First-principles data

rock-salt RbI [Fm-3m] by hybrid DFT (HSE06) → unit cell volume (8 atoms) 413.3 Å³, volume per atom 51.66 Å³
monoclinic Ta17TiMnLi17O36 [Cm] by DFT (r2SCAN) → unit cell volume 1371 Å³, number of formula units Z 2, volume per atom 9.520 Å³
Ba2Sr4N3H3 [C2/m] by DFT-PBEsol → unit cell volume 476.3 Å³, number of formula units Z 2
orthorhombic Bi2NiAuTl2 [Pna21] by DFT-PBE → unit cell volume 634.6 Å³, number of atoms in the cell 24
Al4As2S3 [Cc] by r2SCAN+rVV10 → unit cell volume 1612 Å³, number of atoms in the cell 72
cubic SnBaO3 [Pm-3m] by CHGNet 0.3.0 (machine-learned potential) → unit cell volume (5 atoms) 73.44 Å³
monoclinic NpAc2Tl3Se6 [C2/m] by r2SCAN+rVV10 → unit cell volume 781.7 Å³, number of atoms in the cell 24, volume per atom 32.57 Å³
hexagonal SnAlCa [P63/mmc] by DFT (r2SCAN) → unit cell volume 311.5 Å³, number of formula units Z 4, volume per atom 25.96 Å³
cubic spinel Rh2CuO4 by DFT-PBEsol → unit cell volume (Z = 8) 607.9 Å³
A15 Nb3Ge by SevenNet-l3i5 (machine-learned potential) → unit cell volume (8 atoms) 139.0 Å³
BaAgTl3 [I4mm] by DFT (r2SCAN) → unit cell volume 303.7 Å³, number of atoms in the cell 10
CsCl-type AuLi by DFT-PBEsol → unit cell volume 28.91 Å³, number of formula units Z 1, volume per atom 14.46 Å³
monoclinic In2Al2As3Bi [Pm] by PBEsol+D3(BJ) → unit cell volume (8 atoms) 213.6 Å³, volume per atom 26.70 Å³
trigonal ordered In0.5Ga0.5N [P3m1] by DFT-PBE → unit cell volume (4 atoms) 55.36 Å³, volume per atom 13.84 Å³
tetragonal Pt2LuSi2 [I4/mmm] by DFT-PBEsol → unit cell volume (Z = 2) 164.7 Å³
trigonal BiI3 [P-31m] by r2SCAN+rVV10 → unit cell volume (Z = 2) 344.0 Å³
hexagonal Nb7Ge3 [P63mc] by DFT (r2SCAN) → unit cell volume (Z = 2) 351.0 Å³
monoclinic TaPt3TeSe7 [Pm] by r2SCAN+D3(BJ) → unit cell volume (Z = 1) 272.2 Å³
orthorhombic ZnBa2P2 [Ibam] by DFT (r2SCAN) → unit cell volume (20 atoms) 573.8 Å³
tetragonal Ag3MnS4 [I-42m] by MACE-MPA-0 (machine-learned potential) → unit cell volume (16 atoms) 360.0 Å³
BiSe4S [P2/m] by rev-vdW-DF2 → unit cell volume 147.8 Å³, number of formula units Z 1
orthorhombic Ir2Lu3Ge3 [Cmcm] by DFT-PBE → unit cell volume 621.1 Å³, number of atoms in the cell 32
monoclinic Zn4Au4InMgBa2 [C2/m] by MACE-MPA-0 (machine-learned potential) → unit cell volume 559.9 Å³, number of atoms in the cell 24, volume per atom 23.33 Å³
W5Si3 [P4/nmm] by DFT (r2SCAN) → unit cell volume 231.8 Å³, number of formula units Z 2
tetragonal SnMn2O6 [P42/mnm] by DFT-PBE → unit cell volume (Z = 2) 188.1 Å³
cubic Ru6W2B [Fm-3m] by DFT (r2SCAN) → unit cell volume 479.2 Å³, number of atoms in the cell 36, volume per atom 13.31 Å³
VMn [P4/nmm] by DFT-PBE → unit cell volume 47.72 Å³, number of atoms in the cell 4
rhombohedral LaFCl2 [R3m] by r2SCAN+D3(BJ) → unit cell volume (hexagonal axes, Z = 3) 288.0 Å³
monoclinic ZrGeO4 [Cm] by DFT (r2SCAN) → unit cell volume (Z = 4) 312.3 Å³
trigonal ordered MoS0.5Se1.5 [P3m1] by PBE+D3(BJ) → unit cell volume (6 atoms) 114.3 Å³, volume per atom 19.05 Å³
hexagonal AlSrGe [P-6m2] by DFT-PBEsol → unit cell volume 74.19 Å³, number of atoms in the cell 3
trigonal Cd3SeTe2 [P3m1] by DFT (LDA) → unit cell volume 186.8 Å³, number of formula units Z 1, volume per atom 31.13 Å³